Crystal  Space group  Case  Method  Remark  Result  measured
Zn₃Mg₄  P6₃/m  (0001) facet, 11.5 Å thin film  DFT (r2SCAN)  -  mean NN distance 2.765 Å; film thickness (nucleus to nucleus) 9.906 Å; shortest interatomic distance d_min 2.698 Å  -
TiP₄O₁₂  C2/c  -  r2SCAN shifted to the HSE06 gap  -  long-wavelength limit of the optical refractive index n_∞ 1.73; high-frequency relative permittivity 2.99; 589 nm refractive index 1.76; static electronic birefringence 0.106; birefringence Δn at 589 nm 0.128; Abbe's number 27  -
NdCrO3  Pnma  -  r2SCAN+U  -  nearest-neighbour Cr–O distance 1.98 Å; nearest-neighbour Nd–O distance 2.36 Å  -
PrB₄  P4/mbm  -  DFT (r2SCAN)  -  Fermi-level density of states 0.091 per eV per atom  -
NpMgTlCl₆  P-31c  -  r2SCAN+U  -  occupation n_6s per Tl atom 2.0; VBM-referenced center of mass of the occupied Tl 6s partial DOS -4.01 eV; occupation n_6p per Tl atom 0.6; occupation n_6d per Np atom 1.6; occupation n_5f per Np atom 4.2; VBM-referenced center of mass of the occupied Np 5f partial DOS -0.19 eV  -
PtPdCoFe  I-4m2  -  DFT (r2SCAN)  -  formation energy from the elements -0.20 eV/atom  -
CrP4  C2/m  -  DFT (r2SCAN)  -  Cr 3d partial density of states at the Fermi level per eV per Cr atom 0.56; P 3p partial density of states at the Fermi level per eV per P atom 0.12  -
beta-Ga₂O₃  -  S-Sn pair (S_O–Sn_Ga)  hybrid DFT (HSE06)  -  pair binding energy (S_O•• + Sn_Ga• → (S_O-Sn_Ga)•••, positive means attraction) -0.98 eV; pair binding energy (S_O× + Sn_Ga• → (S_O-Sn_Ga)•, positive means attraction) -0.18 eV  -
GaSiO₃  I4₁/a  non-spin-polarized  DFT (r2SCAN)  -  formation energy from the elements -2.39 eV/atom  -
ZnCuRhY₃Mg₃  P-62c  -  PET-OMat-S (machine-learned potential)  -  bulk modulus B_0 61 GPa  -
Sr₂AgB₂O₆  C2/m  T/K = 300  DFT (r2SCAN)  -  phonon frequency below which 50% of the heat is carried 63 cm^-1; phonon frequency below which 90% of the heat is carried 284 cm^-1  -
BiAgBa  P6₃/mmc  -  r2SCAN+rVV10  -  theoretical band gap E_g 0.00 eV  -
AuNa₅O₂Te  P4/mmm  -  DFT-PBEsol  -  formation energy from the elements -1.05 eV/atom  -
Cmcm ScGe(010) on Pnma NiGe(001), fit 3  -  -  r2SCAN+rVV10  -  W_sep 2.02 J/m²; minimum distance across the interface d_min 2.46 Å; ΔΦ (ScGe relative to NiGe) -1.65 eV  -
full-Heusler GaTaFe₂  -  -  DFT (r2SCAN)  The state that began with all its spins parallel has lost its moments, and lies 14 meV per spin above this order in r2SCAN, which is far less than parallel spins do in the model. So its spins don't follow the model, and none of these values can be relied on  Θ_CW -697 K  -
UAuSn  P63/mmc  -  DFT (r2SCAN)  -  resistivity–mean free path product along the worst axis 55.2 ×10⁻¹⁶ Ω m²  -
KW2O5(AsO4)  P212121  -  DFT (r2SCAN)  -  E_above_hull 0.0 meV atom⁻¹; cohesive energy (E_coh) 5.57 eV/atom; crystal density 5.37 g/cm3; formation energy with SOC -2.077 eV/atom  density = 5.457 g/cm³ (orthorhombic, calculated from X-ray cell)
Au₂CuLa  C2/c  -  DFT (r2SCAN)  -  density of states at the Fermi level with spin-orbit coupling 0.57 per eV per atom  -
Sr₃Ga₃Ge₂NbO₁₄  P321  -  DFT (r2SCAN)  -  C11 149 GPa; C12 67.0 GPa; C13 72.5 GPa; C33 195 GPa; C44 51.3 GPa; C14 -5.9 GPa  -
CdCa₉O₁₀  C2/m  In substitutional on Cd (In_Cd)  hybrid DFT (HSE06)  -  (+/-) level relative to the valence band maximum 4.21 eV; (+/-) level's depth below the conduction band minimum 0.88 eV  -
ZnBi₂O₆  P-31m  -  hybrid DFT (HSE06)  -  theoretical minimum direct energy gap 1.18 eV; theoretical band gap with SOC 1.20 eV; theoretical min. direct gap (incl. SOC) 1.22 eV  ZnBi2O6 (P42/mnm): optical gap = 1.7 eV (diffuse reflectance), band gap = 1.8 eV (approximate, n-type conductor)
La₂SbS  P-3m1  -  r2SCAN+rVV10  -  occupation n_5d per La atom 2.0; lanthanum 5d band centre (filled states only, Fermi level at zero) -2.87 eV; occupation n_4f per La atom 0.2; lanthanum 4f band centre (filled states only, Fermi level at zero) -1.99 eV; occupation n_5s per Sb atom 1.5; antimony 5s band centre (filled states only, Fermi level at zero) -8.85 eV  -
Pt₂Hf₂S₃Se₅  P3m1  -  r2SCAN+D3(BJ)  -  directionally averaged hole effective mass (harmonic mean) 1.470 m_e  -
Au₂Sr  I4₁/amd  -  DFT (r2SCAN)  -  unscreened plasma frequency 4.20 eV; root-mean-square Fermi velocity 7.25 ×10⁵ m/s; interconnect figure of merit ρλ 21.3 ×10⁻¹⁶ Ω m²; minimum unscreened plasma frequency 3.54 eV; maximum plasma frequency 5.29 eV; product of resistivity and electron mean free path along the most favourable axis 12.9 ×10⁻¹⁶ Ω m²  -
VTaO₄  I4₁md  double counting: following, bands: r2scan, kelvin: 600, wavelength: 633  r2SCAN+DMFT at 600 K with no U on the anions, paramagnetic, at long wavelengths  -  long-wavelength index of refraction from dynamical mean-field theory 2.45  -
SrSiSn₃  Fmm2  -  DFT-PBEsol  -  formation energy from the elements -0.21 eV/atom  -
Gd₇O₁₂  R-3  -  DFT (r2SCAN)  -  Gd RMS displacement per axis at 0 K 0.033 Å; O RMS displacement per axis at 0 K 0.060 Å  -
Pt₅CaP₂  Immm  -  DFT (r2SCAN)  -  Ca 3d partial density of states at the Fermi level per eV per Ca atom 0.20; Pt 5d partial density of states at the Fermi level per eV per Pt atom 0.55; P 3p partial density of states at the Fermi level per eV per P atom 0.45  -
OsPt2Sb2As2Te2  Pca21  neutral Sb vacancy, Sb-rich  r2SCAN+rVV10  -  formation enthalpy 3.55 eV  -
NpRa₆O₈  Fm-3m  -  DFT (r2SCAN)  -  Np atomic magnetic moment μ(Np) 2.06 μB  -
In₃ZnLa₄  P4/mmm  (100) facet, ZnIn (out of ZnIn₃) termination above 4 La  DFT (r2SCAN)  -  work function Φ 3.51 eV  -
Sn₂Pd₃Sr  P6/mmm  -  DFT (r2SCAN)  -  hyperbolic spectral bandwidth Δ(ħω) 0.00 eV; absorptive part ε_2 of the interband dielectric function averaged from 800 to 2500 nm 26  -